Computed values

tetragonal Al5Cu4Ru (P4/mmm) / DFT (r2SCAN) / cell volume V (Z = 1): 130.3 Å³ / volume per atom: 13.03 Å³
cubic BiKRbCs (F-43m) / PBEsol+D3 / unit cell volume (16 atoms): 670.6 Å³ / volume per atom: 41.91 Å³
tetragonal GaNi2Mg (P4/mmm) / DFT (PBEsol) / unit cell volume (4 atoms): 50.09 Å³
trigonal Zn5CdSe3Te3 (P3m1) / PET-OMAD-S+D3(BJ) (machine-learned potential) / cell volume (Z = 1): 301.8 Å³
rhombohedral Zn2Cd2STe3 (R3m) / PET-OMat-S (machine-learned potential) / cell volume V (hexagonal axes): 730.5 Å³ / number of atoms in the cell: 24
rhombohedral CoFe6Ge (R-3m) / DFT (r2SCAN) / unit-cell volume (hexagonal axes, Z = 3): 283.7 Å³
monoclinic Zn2HgMg3Cd2S8 (C2) / PET-OMAD-S (machine-learned potential) / cell volume (32 atoms): 719.1 Å³
trigonal molybdenum(VI) fluoride (P-31m) / rev-vdW-DF2 / volume of the unit cell: 100.6 Å³ / number of formula units Z: 1
orthorhombic HgMg3TeSe3 (Imm2) / hybrid DFT (HSE06) / volume of the conventional unit cell: 918.0 Å³ / number of atoms in the cell: 32
tetragonal RhRuSrP2 (I-4m2) / DFT (r2SCAN) / volume of the conventional unit cell: 185.7 Å³ / number of atoms in the cell: 10 / volume per atom: 18.57 Å³
monoclinic Sn3Si3Ge2 (Cm) / r2SCAN+SOC / cell volume: 416.7 Å³ / number of formula units Z: 2 / volume per atom: 26.04 Å³
Rb3Pr2HoTe6 (C2/m) / r2SCAN+rVV10 / cell volume (24 atoms): 921.4 Å³
triclinic Ba4Mn4SbO28P7 (P1) / r2SCAN+U / unit cell volume: 595.8 Å³ / number of atoms in the cell: 44
monoclinic Sn3TiS6Se2 (Cm) / DFT (PBEsol) / conventional cell volume: 555.3 Å³ / number of atoms in the cell: 24
orthorhombic NiPt (Pmmn) / DFT (LDA) / unit cell volume (4 atoms): 50.33 Å³
MoRu3Al2 (P4/mmm) / DFT (PBEsol) / unit-cell volume (6 atoms): 81.66 Å³
KO3Cl phase II (R3m) / DFT (PBEsol) / conventional cell volume (hexagonal axes, 15 atoms): 243.5 Å³
cubic CdSrK2Cl6 (Fm-3m) / MACE-MPA-0 (machine-learned potential) / unit cell volume: 1304 Å³ / number of formula units Z: 4
monoclinic Ti2FeS4 (C2/m) / PET-OMat-S (machine-learned potential) / unit-cell volume (Z = 2): 216.0 Å³ / volume per atom: 15.43 Å³
monoclinic Tl5AtCl4 (C2/m) / r2SCAN+rVV10 / unit cell volume (Z = 2): 670.4 Å³
Pt2InAs (Pmn21) / rev-vdW-DF2 / unit cell volume: 147.9 Å³ / number of atoms in the cell: 8
HfSiO4 (F-43m) / DFT (LDA) / unit cell volume (24 atoms): 546.7 Å³
rhombohedral Hf2SiO (R-3m) / MACE-MPA-0 (machine-learned potential) (remark: doubtful: it relaxed to a cell whose proportions differ from the given one's by over 8%) / volume of the conventional unit cell (hexagonal axes, Z = 3): 182.1 Å³
CaMg2Sb2 (P-3m1) / SevenNet-0 (machine-learned potential) / unit-cell volume: 144.4 Å³ / number of atoms in the cell: 5 / volume per atom: 28.89 Å³
tetragonal Zn2HgCdS4 (I-42m) / PET-OMat-S (machine-learned potential) / cell volume: 370.9 Å³ / number of formula units Z: 2 / volume per atom: 23.18 Å³
orthorhombic VBaO3F (Pnma) / DFT (r2SCAN) / volume of the unit cell: 342.0 Å³ / number of atoms in the cell: 24
CaHfSe3 (P-1) / optPBE-vdW / unit-cell volume: 273.8 Å³ / number of atoms in the cell: 10
trigonal CdHg2Ag2 (P-3m1) / r2SCAN+rVV10 / cell volume V: 98.45 Å³ / number of atoms in the cell: 5 / volume per atom: 19.69 Å³
trigonal Al2InAsSb2 (P3m1) / DFT (PBE) / cell volume (6 atoms): 179.6 Å³
monoclinic HfAg2Te3 (C2/m) / r2SCAN+rVV10 / volume of the conventional unit cell: 660.2 Å³ / number of formula units Z: 4
monoclinic Ti2V2CN (Pm) / DFT (r2SCAN) / cell volume V: 69.39 Å³ / number of formula units Z: 1
trigonal Al2GaP3 (P3m1) / MACE-MPA-0 (machine-learned potential) / cell volume: 124.7 Å³ / number of formula units Z: 1